Calculated properties

Calculations on monoclinic Bi3NiMn2O9 (C2/c) with r2SCAN+U yield a net spin moment of 0.60 μ_B/atom.

With DFT-HSE06, we obtain for the (100) surface of Pd3Ni (I4/mmm) (7.6 Å film) (remark: doubtful: the cells may be in different spin or electronic states, so their differences needn't come from the stated change) a net spin moment of 0.55 μ_B/atom.

With r2SCAN+rVV10, we obtain for Sr2SBr2 (R-3m) a net spin moment of 0.00 μ_B/atom.

Calculations on the (11-20) facet of rhombohedral NiAgCu2 (R3m) (6.6 Å thick layer) with vdW-DF-cx yield a net spin moment of 0.09 μ_B/atom.

With r2SCANh, we obtain for rhombohedral Ca2RuCuO6 (R3) (remark: doubtful) a net spin moment of 0.10 μ_B/atom.

With DFT-HSE06, we obtain for Y3MoO6 (R-3) a net spin moment of 0.00 μ_B/atom.

With DFT (LDA), we obtain for SrMn2F6 (P-31m) a net spin moment of 1.11 μ_B/atom.

With DFT-PBEsol, we obtain for monoclinic FePd8Cu2 (C2/m) ((001)-plane biaxial strain: +2%, cell clamped out of plane) a net spin moment of 0.47 μ_B/atom.